Simulation summary

PBEsol+DMFT at 600 K with a fixed double counting gives Heusler Cu₂CoSn (double counting: fixed, kelvin: 600) a proportion of states on the magnetic ions at the poorer edge of the DMFT band gap, defined as 0 if the gap is absent or set by a broad band of 0.00 % and a mean long-time local moment on cobalt in dynamical mean-field theory of 1.20 μ_B.
PBEsol+DMFT at 600 K with J = 0.4 eV and a fixed double counting gives NbFeSn (F-43m) (j: 0.4, double counting: fixed, bands: pbesol, kelvin: 600) a proportion of states on the magnetic ions at the poorer edge of the DMFT band gap, defined as 0 if the gap is absent or set by a broad band of 0.00 %.
PBEsol+DMFT at 600 K with a fixed double counting predicts that Sc₂TiRh₅B₂ (scandium titanium rhodium boride) (No. 127) has a proportion of states on the magnetic ions at the poorer edge of the DMFT band gap, defined as 0 if the gap is absent or set by a broad band of 0.00 %.
r²SCAN+DMFT at 600 K with a fixed double counting gives intermetallic FeIr₇ (No. 225) (double counting: fixed, kelvin: 600) a proportion of states on the magnetic ions at the poorer edge of the DMFT band gap, defined as 0 if the gap is absent or set by a broad band of 0.00 %.
PBEsol+DMFT at 600 K with U = 5 eV gives HfVI₆ (hafnium vanadium iodide) (No. 162) (u: 5.0, double counting: following, bands: pbesol, kelvin: 600) a proportion of states on the magnetic ions at the poorer edge of the DMFT band gap, defined as 0 if the gap is absent or set by a broad band of 46 %.
PBEsol+DMFT at 600 K with a fixed double counting predicts that LaYCo₂C₂ (lanthanum yttrium cobalt carbide) (No. 115) (double counting: fixed, bands: pbesol, kelvin: 600) has a proportion of states on the magnetic ions at the poorer edge of the DMFT band gap, defined as 0 if the gap is absent or set by a broad band of 0.00 %.
r²SCAN+DMFT at 600 K with a fixed double counting gives Rb2TiNbSe4 (P3m1) (double counting: fixed, bands: r2scan, kelvin: 600) a proportion of states on the magnetic ions at the poorer edge of the DMFT band gap, defined as 0 if the gap is absent or set by a broad band of 0.00 %.
r²SCAN+DMFT at 600 K with a fixed double counting predicts that FeAl₁₅C₁₂ (iron aluminum carbide) (No. 160) (double counting: fixed, bands: r2scan, kelvin: 600) has a proportion of states on the magnetic ions at the poorer edge of the DMFT band gap, defined as 0 if the gap is absent or set by a broad band of 0.00 %.
r²SCAN+DMFT at 600 K with a fixed double counting gives CuTiSe₂ (copper titanium selenide) (No. 8) (double counting: fixed, bands: r2scan, kelvin: 600) a proportion of states on the magnetic ions at the poorer edge of the DMFT band gap, defined as 0 if the gap is absent or set by a broad band of 0.00 %.
PBEsol+DMFT at 600 K with a fixed double counting gives intermetallic V₂WMo (No. 216) a proportion of states on the magnetic ions at the poorer edge of the DMFT band gap, defined as 0 if the gap is absent or set by a broad band of 0.00 %.
PBEsol+DMFT at 600 K gives TiMoN₂ (titanium molybdenum nitride) (No. 62) a proportion of states on the magnetic ions at the poorer edge of the DMFT band gap, defined as 0 if the gap is absent or set by a broad band of 0.00 %.
PBEsol+DMFT at 600 K with J = 0 eV and a fixed double counting gives gamma-TiAl (P4/mmm) (j: 0.0, double counting: fixed, bands: pbesol, kelvin: 600) a proportion of states on the magnetic ions at the poorer edge of the DMFT band gap, defined as 0 if the gap is absent or set by a broad band of 0.00 %.
r²SCAN+DMFT at 600 K with a fixed double counting predicts that intermetallic FePd₆Au (No. 12) has a proportion of states on the magnetic ions at the poorer edge of the DMFT band gap, defined as 0 if the gap is absent or set by a broad band of 0.00 % and a mean long-time local moment on iron in dynamical mean-field theory of 3.10 μ_B.
r²SCAN+DMFT at 600 K with a fixed double counting gives Pd₃S (palladium sulfide) (No. 63) a proportion of states on the magnetic ions at the poorer edge of the DMFT band gap, defined as 0 if the gap is absent or set by a broad band of 0.00 %.
r²SCAN+DMFT at 600 K with a fixed double counting gives BaCr₂As₂ (barium chromium arsenide) (No. 139) a proportion of states on the magnetic ions at the poorer edge of the DMFT band gap, defined as 0 if the gap is absent or set by a broad band of 0.00 %.
PBEsol+DMFT at 600 K with a fixed double counting predicts that HfTi2Cr3Ge3 (Pnma) has a proportion of states on the magnetic ions at the poorer edge of the DMFT band gap, defined as 0 if the gap is absent or set by a broad band of 0.00 %.
PBEsol+DMFT at 600 K with a fixed double counting gives SrLa₄Ni₂N₅ (strontium lanthanum nickel nitride) (No. 139) (double counting: fixed, bands: pbesol, kelvin: 600) a proportion of states on the magnetic ions at the poorer edge of the DMFT band gap, defined as 0 if the gap is absent or set by a broad band of 0.00 %.
PBEsol+DMFT at 600 K with a fixed double counting gives VNiGe (vanadium nickel germanide) (No. 62) a proportion of states on the magnetic ions at the poorer edge of the DMFT band gap, defined as 0 if the gap is absent or set by a broad band of 0.00 %.
r²SCAN+DMFT at 600 K gives LuVO₃ perovskite a proportion of states on the magnetic ions at the poorer edge of the DMFT band gap, defined as 0 if the gap is absent or set by a broad band of 84 %.
r²SCAN+DMFT at 600 K with a fixed double counting predicts that Ti₃VN₄ (titanium vanadium nitride) (No. 221) (double counting: fixed, bands: r2scan, kelvin: 600) has a proportion of states on the magnetic ions at the poorer edge of the DMFT band gap, defined as 0 if the gap is absent or set by a broad band of 0.00 %.
PBEsol+DMFT at 600 K gives orthorhombic La2CoO4 (Cmce) a proportion of states on the magnetic ions at the poorer edge of the DMFT band gap, defined as 0 if the gap is absent or set by a broad band of 0.00 %.
PBEsol+DMFT at 600 K with a fixed double counting predicts that MoCrGe4 (F222) (double counting: fixed, bands: pbesol, kelvin: 600) has a proportion of states on the magnetic ions at the poorer edge of the DMFT band gap, defined as 0 if the gap is absent or set by a broad band of 0.00 %.
r²SCAN+DMFT at 600 K with a fixed double counting gives intermetallic Ni₄Pd₄Ag (No. 139) (double counting: fixed, bands: r2scan, kelvin: 600) a proportion of states on the magnetic ions at the poorer edge of the DMFT band gap, defined as 0 if the gap is absent or set by a broad band of 0.00 %.
PBEsol+DMFT at 600 K with a fixed double counting predicts that Mn2Co2Al7 (C2/m) has a proportion of states on the magnetic ions at the poorer edge of the DMFT band gap, defined as 0 if the gap is absent or set by a broad band of 0.00 % and a mean long-time local moment on manganese in dynamical mean-field theory of 1.69 μ_B.